When zinc diarsenide [P4_32_12, tetragonal] is calculated with r2SCAN, the M_tot per f.u. is 0.00 μ_B.
When CrLa3Se6 [Pnnm, orthorhombic] is calculated with r2SCAN+rVV10, the magnetic moment is 3.0 μB/formula unit.
We ran r2SCAN on RhFeLaGe2 [I-4m2, tetragonal] and found that its magnetic moment per formula unit is 0.00 μB.
We ran PBEsol on Fe8PtNi [P3m1] (remark: another spin order may be lower) and found that its magnetic moment is 21.46 μB/formula unit.
We ran r2SCAN on Ti3Zr4 [P6_3/m, hexagonal] and found that its net magnetic moment is 0.00 μB/formula unit.
We ran r2SCAN+rVV10 on gallium tantalate [I4_1md, tetragonal] and found that its M_tot per f.u. is 0.00 μ_B.
When SeIBr [Pna2_1, orthorhombic] is calculated with r2SCAN+D4, the total spin moment is 0.00 μB per formula unit.
We ran HISS on Co5Si [P4/mmm] (remark: doubtful: the cells may be in different spin or electronic states, so their differences needn't come from the stated change) and found that its net moment per formula unit is 7.71 μB.